According to r²SCAN shifted to the HSE06 gap, Na6(PF6)F6 [P-1] has a principal refractive index at 589 nm (axis inclined 25° to c) of 1.32, an index of refraction at 24° to the b-axis for a wavelength of 589 nm of 1.33 and a real part of the refractive index at 589 nm with the electric field 42° off the a axis of 2.59.

According to HSE06, Cl on O's site in amorphous Al3O3N (mean over sites, Fermi level at the valence band's top, against Cl2 molecules and O2 molecules) (remark: this method failed its lab check in oxides; a learned potential made the glass; the carrier often lies away from the defect) has a formation energy of the defect with charge 0 of 6.04 eV and a formation energy of the defect with charge -1 of 10.15 eV.

At the r²SCAN+rVV10 level, Im-3m Nb(110) on F-43m GaSb(110) shows a minimum interfacial distance of 2.64 angstrom and an interface dipole of 0.385 eV.

According to SevenNet-l3i5 (machine-learned potential), HfTiF6 [Fm-3m] has a mean atomic volume of 17.6 Å³ per atom.

According to r²SCAN, Nb6VCu [I4/mmm] has a theoretical VBM–CBM gap of 0.00 eV.

At the r²SCAN+U level, BiMnCr2O8 [Cmmm] shows a shear modulus G of 101 GPa, a Young's modulus of elasticity of 260 GPa, a Poisson's ratio (μ) of 0.29, a volumetric mass density of 6.52 g/cm³, a bulk modulus under hydrostatic loading of 208 GPa and an A^U of 2.1.

At the r²SCAN level, a SrRhPt(001) slab [Imma] (terminated by half a layer of Rh, with Sr beneath) shows an isotropic surface stress f (tensile positive) of 1.9 N/m.

At the HSE06 level, ordered In0.5Al0.5As0.5Sb0.5 [Pmn21] shows a lattice constant a of 4.338 angstrom, a b of 7.450 angstrom, a cell parameter along the c axis of 7.118 angstrom, a volumetric mass density of 4.886 g/cm³, a mean NN distance of 2.555 angstrom and a minimum distance between any two atoms of 2.453 angstrom.